crystal & space group & method & result \\
\hline
Ti2VS4 & C2/m & r²SCAN & energy above the convex hull 0.0 meV/atom; cohesive energy (E$_{coh}$) 5.25 eV atom⁻¹; density of states at the Fermi level 0.31 per eV per atom; unenhanced Sommerfeld coefficient γ 5.18 mJ/(mol K²); ρ$_{calc}$ 3.82 g/cc \\
C12H4CoS12 & P-1 & r²SCAN+rVV10 & energy above the convex hull 285 meV/atom; cohesive energy (E$_{coh}$) 4.77 eV atom⁻¹; density of states at the Fermi level 0.07 per eV per atom; unenhanced Sommerfeld coefficient γ 4.9 mJ/(mol K²); ρ$_{calc}$ 2.27 g/cc \\
Ba2Zn3In & Fmmm & r²SCAN & energy above the convex hull 72 meV/atom; cohesive energy (E$_{coh}$) 2.10 eV atom⁻¹; density of states at the Fermi level 0.89 per eV per atom; unenhanced Sommerfeld coefficient γ 12.54 mJ/(mol K²); ρ$_{calc}$ 5.33 g/cc \\
Mn$_{2}$Pd$_{9}$Au & P4/mmm, #123 & r²SCAN & energy above the convex hull 5 meV/atom; cohesive energy (E$_{coh}$) 4.17 eV atom⁻¹; density of states at the Fermi level 0.83 per eV per atom; unenhanced Sommerfeld coefficient γ 23.5 mJ/(mol K²); ρ$_{calc}$ 11.59 g/cc; formation energy with SOC -0.269 eV atom⁻¹ \\
AmSe$_{2}$Cl$_{2}$ & C2/m, #12 & r²SCAN+rVV10 & energy above the convex hull 129 meV/atom; cohesive energy (E$_{coh}$) 3.63 eV atom⁻¹; density of states at the Fermi level 0.35 per eV per atom; unenhanced Sommerfeld coefficient γ 4.15 mJ/(mol K²); ρ$_{calc}$ 5.13 g/cc; formation energy with SOC -1.514 eV atom⁻¹ \\
BaPt$_{2}$Si$_{2}$ & Fddd, #70 & r²SCAN & energy above the convex hull 81 meV/atom; cohesive energy (E$_{coh}$) 5.50 eV atom⁻¹; density of states at the Fermi level 0.49 per eV per atom; unenhanced Sommerfeld coefficient γ 5.80 mJ/(mol K²); ρ$_{calc}$ 8.85 g/cc; formation energy with SOC -0.939 eV atom⁻¹ \\
IrGa$_{2}$ & Pnma, #62 & r²SCAN & energy above the convex hull 22 meV/atom; cohesive energy (E$_{coh}$) 4.74 eV atom⁻¹; density of states at the Fermi level 0.19 per eV per atom; unenhanced Sommerfeld coefficient γ 1.35 mJ/(mol K²); ρ$_{calc}$ 12.23 g/cc; formation energy with SOC -0.459 eV atom⁻¹ \\
VOI2Br & C2/m & r²SCAN+rVV10 & energy above the convex hull 126 meV/atom; cohesive energy (E$_{coh}$) 3.53 eV atom⁻¹; density of states at the Fermi level 0.34 per eV per atom; unenhanced Sommerfeld coefficient γ 4.00 mJ/(mol K²); ρ$_{calc}$ 5.01 g/cc; formation energy with SOC -1.098 eV atom⁻¹ \\